brownmillerite-type Sr2In2O5 (-1.5% axial strain in the [010] direction) was studied in SevenNet-0 (machine-learned potential), where its energy relative to the unstrained cell equals 1.357 meV/atom and its uniaxial stress, positive in tension equals -1.774 GPa.
monoclinic CdZn4Se3Te2 (Cm, monoclinic) (-0.8% (001) biaxial strain) was studied in SevenNet-0 (machine-learned potential), where its energy relative to the unstrained cell equals 0.636 meV/atom and its mean in-plane stress, positive in tension equals -0.473 GPa.
hexagonal-diamond Ge (P63/mmc, hexagonal) (+4.5% (11-20) biaxial strain) was studied in rSCAN, where its energy relative to the unstrained cell equals 45.56 meV/atom and its mean in-plane stress, positive in tension equals 6.513 GPa.
Within Stillinger-Weber (force field), CdTe ((111)-plane biaxial strain: +2%, cell clamped out of plane) is found to have an energy relative to the unstrained cell of 8.292 meV/atom and a mean in-plane stress, positive in tension of 1.886 GPa.
Within MACE-MPA-0 (machine-learned potential), tetragonal LaMnNP (P4/nmm, tetragonal) ((001)-plane biaxial strain: +3%, cell clamped out of plane) is found to have an energy relative to the unstrained cell of 28.99 meV/atom and a mean in-plane stress, positive in tension of 9.836 GPa.
Within MACE-MPA-0 (machine-learned potential), monoclinic ordered Sn0.375Ge0.625 (Cm, monoclinic) (+3% (001) biaxial strain) is found to have an energy relative to the unstrained cell of 12.23 meV/atom and a mean in-plane stress, positive in tension of 2.261 GPa.
Within r2SCAN, hexagonal diamond Si (P63/mmc, hexagonal) (+0.5% axial strain in the [0001] direction) is found to have an energy relative to the unstrained cell of 0.336 meV/atom and a uniaxial stress, positive in tension of 1.083 GPa.
monoclinic Ga2Al4N3P3 (Cm, monoclinic) (+2% (100) biaxial strain) was studied in r2SCAN, where its energy relative to the unstrained cell equals 9.379 meV/atom and its mean in-plane stress, positive in tension equals 4.948 GPa.
Within SevenNet-l3i5 (machine-learned potential), L21 HfPd2Sn ((001)-plane biaxial strain: +1.6%, cell clamped out of plane) is found to have an energy relative to the unstrained cell of 7.677 meV/atom and a mean in-plane stress, positive in tension of 4.106 GPa.
Ga4Se3S (P63mc) (-1.2% biaxial strain in the (0001) plane) was studied in r2SCAN+D3(BJ), where its energy relative to the unstrained cell equals 2.880 meV/atom and its mean in-plane stress, positive in tension equals -1.649 GPa.
cubic IrSb3 (Im-3, cubic) (-2.4% (111) biaxial strain) was studied in PET-MAD-S 1.6 (machine-learned potential), where its energy relative to the unstrained cell equals 16.31 meV/atom and its mean in-plane stress, positive in tension equals -4.477 GPa.
orthorhombic Ca2SnO4 (Pbam, orthorhombic) (-1.5% (010) biaxial strain) was studied in MS-B86bl, where its energy relative to the unstrained cell equals 4.464 meV/atom and its mean in-plane stress, positive in tension equals -3.452 GPa.
rhombohedral Al4PAs2Sb (R3m, rhombohedral) (+2% axial strain in the [0001] direction) was studied in PBEsol, where its energy relative to the unstrained cell equals 3.477 meV/atom and its uniaxial stress, positive in tension equals 2.388 GPa.
orthorhombic CSi4 (Imm2, orthorhombic) (+3% (001) biaxial strain) was studied in MEAM (force field), where its energy relative to the unstrained cell equals 17.10 meV/atom and its mean in-plane stress, positive in tension equals 5.558 GPa.
orthorhombic Fe2Pd3Ni3 (Pmmm, orthorhombic) (-1% (001) biaxial strain) was studied in LDA, where its energy relative to the unstrained cell equals 2.207 meV/atom and its mean in-plane stress, positive in tension equals -2.916 GPa.
trigonal MoPt2Au2 (P-3m1, trigonal) (-1% axial strain in the [1-100] direction) was studied in MACE-MPA-0 (machine-learned potential), where its energy relative to the unstrained cell equals 0.793 meV/atom and its uniaxial stress, positive in tension equals -1.541 GPa.
Within rVV10, monoclinic C6H6N2O4S (Cc, monoclinic) (+0.75% [001]/[010] shear strain) is found to have an energy relative to the unstrained cell of 0.006 meV/atom and a shear stress of 0.026 GPa.
Within MS2, orthorhombic BaSr2CaO4 (Cmmm, orthorhombic) ((001)-plane biaxial strain: -2.4%, cell clamped out of plane) is found to have an energy relative to the unstrained cell of 14.91 meV/atom and a mean in-plane stress, positive in tension of -5.866 GPa.
orthorhombic In5GaP4Sb2 (C222, orthorhombic) (-0.5% axial strain in the [010] direction) was studied in PBEsol, where its energy relative to the unstrained cell equals 0.106 meV/atom and its uniaxial stress, positive in tension equals -0.234 GPa.
trigonal Mn2Rh3Sb (P-3m1, trigonal) (-1.5% (0001) biaxial strain) was studied in PBEsol (remark: doubtful), where its energy relative to the unstrained cell equals 7.626 meV/atom.
Ruddlesden-Popper Sr3Fe2O6 (+1.5% [001]/[110] shear strain) was studied in PET-OMat-S (machine-learned potential) (remark: not the ground state), where its energy relative to the unstrained cell equals 0.533 meV/atom and its shear stress equals 0.783 GPa.
Within BEEF-vdW, tetragonal Nb3MoRu2 (P4/mmm, tetragonal) (+2% (001) biaxial strain) is found to have an energy relative to the unstrained cell of 14.58 meV/atom and a mean in-plane stress, positive in tension of 7.404 GPa.
Within MACE-MPA-0 (machine-learned potential), monoclinic NiAuBi3 (P21/m, monoclinic) (+4.5% [010]/[001] shear strain) is found to have an energy relative to the unstrained cell of 2.299 meV/atom and a shear stress of 0.626 GPa.
Within PBEsol+D3, zinc-blende ZnS (F-43m) (+1% biaxial strain in the (111) plane) is found to have an energy relative to the unstrained cell of 1.615 meV/atom and a mean in-plane stress, positive in tension of 1.666 GPa.
tetragonal Ba3In2O6 (I4/mmm, tetragonal) (-1% (110) biaxial strain) was studied in r2SCAN, where its energy relative to the unstrained cell equals 2.214 meV/atom and its mean in-plane stress, positive in tension equals -2.074 GPa.
Cs5AgCl4 (I4/mmm) (+1.6% uniaxial strain along [001]) was studied in PBEsol, where its energy relative to the unstrained cell equals 0.879 meV/atom and its uniaxial stress, positive in tension equals 0.397 GPa.
K2CdSnS4 (C2) (-0.8% uniaxial strain along [010]) was studied in r2SCAN, where its energy relative to the unstrained cell equals 0.046 meV/atom and its uniaxial stress, positive in tension equals -0.066 GPa.
rhombohedral K2BaSnI6 (R3, rhombohedral) (-0.8% axial strain in the [11-20] direction) was studied in PBEsol, where its energy relative to the unstrained cell equals 0.081 meV/atom and its uniaxial stress, positive in tension equals -0.068 GPa.
Within r2SCAN, orthorhombic SrZrO3 (Cmcm, orthorhombic) (+3.6% [100]/[001] shear strain) is found to have an energy relative to the unstrained cell of 4.968 meV/atom and a shear stress of 3.147 GPa.
Within PET-OMAD-S+D3(BJ) (machine-learned potential), hexagonal AgAlO2 (P63/mmc, hexagonal) (+0.75% axial strain in the [1-100] direction) is found to have an energy relative to the unstrained cell of 0.507 meV/atom and a uniaxial stress, positive in tension of 2.044 GPa.
Within PBEsol, GeS2 (P3121) (+0.75% biaxial strain in the (0001) plane) is found to have an energy relative to the unstrained cell of 0.466 meV/atom and a mean in-plane stress, positive in tension of 0.433 GPa.
tetragonal TaMoVCrC2 (P4mm, tetragonal) (-1% axial strain in the [110] direction) was studied in PET-OMat-S (machine-learned potential), where its energy relative to the unstrained cell equals 1.864 meV/atom and its uniaxial stress, positive in tension equals -5.267 GPa.